Computed values

compound, space group, system, functional, remark, result, experiment
Mn₂KCl₆, C2/m, -, r²SCAN+U+rVV10, -, nearest-neighbour bond length d(Mn–Cl) 2.38 angstrom; nearest-neighbour bond length d(K–Cl) 3.08 angstrom, -
Mn₃TaZr₂, P4/mmm, +0.8% uniaxial strain along [001], r2SCAN, -, net spin moment 0.90 Bohr magnetons per atom, -
AlNbTa₆, Cmmm, -, r2SCAN, -, C_abs/V of a small sphere in water (400–700 nm) 15 μm²/μm³; C_abs/V of a small sphere in water (700–1350 nm) 3.6 μm²/μm³, -
Al₂Au₄Sr₃, C2/m, -, r2SCAN, -, elastic modulus c11 60.3 GPa; elastic modulus c12 45.8 GPa; elastic modulus c13 36.5 GPa; elastic modulus c22 96.1 GPa; elastic modulus c23 35.8 GPa; elastic modulus c33 83.6 GPa, -
ZnIr₂B₂, I4/mmm, -, r²SCAN + spin-orbit coupling, "The undoped crystal's own electrons and holes change the coefficient by 10 μV/K or more up to 10²¹ per cm³ at 300 K, up to 10²¹ at 600 K and up to 10²¹ at 900 K, and the second set's often at heavier doping and lower temperature too. Those values hang on the overlap, and on giving electrons and holes the same relaxation time. r2SCAN can close a real gap. HSE06 gives these bands no gap", Seebeck coefficient along a at zero doping and T = 300 K 11 uV/K; Seebeck coefficient along a at zero doping and T = 600 K 14 uV/K; Seebeck coefficient along a at zero doping and T = 900 K 15 uV/K; Seebeck tensor component S_cc at 300 K without doping -35 uV/K; Seebeck tensor component S_cc at 600 K without doping -82 uV/K; Seebeck tensor component S_cc at 900 K without doping -119 uV/K, -
Sc6PdIn2, P-62m, -, r2SCAN, -, unscreened plasma frequency 2.88 eV; root-mean-square Fermi velocity 3.25 ×10⁵ m/s; ρλ 22.9 ×10⁻¹⁶ Ω m²; minimum plasma energy ħω_p 1.48 eV; ħω_p (max) 4.52 eV; resistivity × MFP along the best axis 10.1 ×10⁻¹⁶ Ω m², -
potassium pentafluoroaluminate(101), P4/mmm, "half a plane of KF termination above 2 F, from the bulk band edges", HSE06, -, valence band maximum below the vacuum level 8.94 eV, -
CrSbS₄, C2/m, -, HSE06, -, calculated energy band gap 0.89 eV, -
Mg2Pd3Au3, Pmmm, -, r2SCAN, -, zz component of the Mg electric-field-gradient tensor in its principal axis system 0.23 ×10²¹ V/m²; asymmetry parameter η of the Mg EFG tensor 0.76; Mg quadrupolar coupling constant C_Q (absolute value) 1.12 MHz; frequency of the uppermost Mg NQR line 0.309 MHz, -
AlNiPtMg, F-43m, -, PBEsol, -, density of states within about 0.4 eV of the Fermi energy 0.490 states/eV per atom, -
single-layer arsenene in contact with Co (0001), -, -, r²SCAN+rVV10 with HSE06 band edges, "this method failed a lab check: a barrier's change between two contacts, against spectra", n-type Schottky barrier 0.746 eV; p-type Schottky barrier 1.359 eV, -
InKBr₃, P-3, "rubidium dopant on a potassium site (9-fold site), 1 in 8", HSE06, -, substitution energy -0.10 eV, -
GaPt₃B, P2₁/m, -, r2SCAN, -, number of 5d electrons per platinum atom in filled states 8.9; occupied Pt 5d band centre relative to E_F -3.82 eV; number of 4s electrons per gallium atom in filled states 1.2; occupied Ga 4s band centre relative to E_F -7.27 eV; number of 4p electrons per gallium atom in filled states 2.1; occupied Ga 4p band centre relative to E_F -4.24 eV, -
boron subphosphide, R-3m, -, r2SCAN, -, calculated energy band gap 2.67 eV, "band gap = 3.3 eV (300 K, indirect)"
monoclinic Cu2SiS3, Cc, "S 2p core level, reference: 2H-TaS2, in space group 194", r2SCAN, -, VBM-referenced binding energy (BE) 162.68 eV; core-level shift 1.87 eV; core-level binding energy shift due to initial-state effects 1.21 eV; final-state contribution to the CLS 0.66 eV, -
Ca3Ga2, P4/mbm, -, r2SCAN, -, cell volume per atom 28.1 Å³/atom, -
Co₈TaZr₃, R3m, -, r2SCAN, -, calculated E_g^SOC 0.00 eV, -
K₂HSBr, P2₁/m, "neutral sulfur self-interstitial, 40-atom cell, from the pure elements", r²SCAN+SOC, doubtful: it includes the strain energy of another functional's geometry, defect formation enthalpy ΔH_f 0.71 eV, -
NiSb on β-Ga2O3(100), -, -, r²SCAN with HSE06 band edges, this method failed its lab check, n-type Schottky barrier 0.96 eV; p-type Schottky barrier 3.23 eV, -
GaY₃, Immm, -, r2SCAN, -, elastic modulus c44 29.4 GPa; elastic modulus c55 49.6 GPa; elastic modulus c66 43.6 GPa, -
Im-3m Mo (110) on Cmcm SrSn (010), -, -, r²SCAN+rVV10, -, interfacial work of separation 1.77 J/m^2; d_min (film–substrate) 2.88 angstrom; contact potential difference 2.62 eV, -
Ti₃C₂ MXene(0001), P6₃/mmc, -, r2SCAN, -, surface energy σ 1.73 J/m^2, -
Cs2EuO2, P-3m1, -, r2SCAN, the magnetic order is undecided, site magnetic moment (max.) 6.40 μB; saturation magnetic polarisation J_s 0.51 T; abs((N_↑ − N_↓)/(N_↑ + N_↓)) at E_F 86 %; energy advantage of parallel spin alignment over the best alternative arrangement 0.0 meV per magnetic atom, -
WNa₃RbO₅, C2/m, -, r²SCAN shifted to the HSE06 gap, -, index of refraction for b-polarized light (589 nm) 1.75; refractive index along c* at a wavelength of 589 nm 1.75; refractive index along the a axis at 589 nm 1.87, -
"P-3m1 SnSe₂ (0001) on a Pa-3 MgSe₂ (110) substrate, lattice match 2", -, -, r²SCAN+rVV10 with HSE06 band edges, -, valence-band offset (SnSe₂ minus MgSe₂) -0.190 eV; conduction-band offset (SnSe₂ minus MgSe₂) -1.59 eV, -
Ca2(PO4)Cl, Pbcm, -, r2SCAN, -, elastic modulus c11 118 GPa; elastic modulus c12 51.2 GPa; elastic modulus c13 23.6 GPa; elastic modulus c22 168 GPa; elastic modulus c23 43.4 GPa; elastic modulus c33 147 GPa, -
Al₈PdRh₂, P-1, -, r2SCAN, -, zz component of the Rh electric-field-gradient tensor in its principal axis system -1.96 ×10²¹ V/m²; asymmetry parameter η of the Rh EFG tensor 0.94; zz component of the Pd electric-field-gradient tensor in its principal axis system 2.16 ×10²¹ V/m²; asymmetry parameter η of the Pd EFG tensor 0.11; Pd quadrupolar coupling constant C_Q (absolute value) 34.4 MHz; frequency of the uppermost Pd NQR line 10.3 MHz, -
CrScCsCl₆, C2, -, r²SCAN + spin-orbit coupling, -, m_L(Cr) with the spin axis along [1 0 −0.62] -0.030 μB, -
niobium gallium carbide MAX phase, -, -, r2SCAN, -, formation energy per atom -0.60 eV per atom, -
Al₂Ru₃Hf, P4/mmm, -, r2SCAN, -, real relative permittivity (n² − k²) at 633 nm 7.3; imaginary part of the dielectric function at 633 nm 11, -
YMg₄Eu₃, P4/mmm, -, SevenNet-l3i5 (machine-learned potential), -, arithmetic mean of the Voigt and Reuss shear moduli 9.51 GPa; VRH Young's modulus 25.61 GPa; single-crystal elastic constant C11 32.60 GPa; single-crystal elastic constant C12 26.30 GPa; single-crystal elastic constant C13 25.15 GPa; single-crystal elastic constant C33 31.95 GPa, -
RuRb₂O₂F₄, C2/m, -, r2SCAN, -, energy separation between the two highest valence bands 1.51 eV, -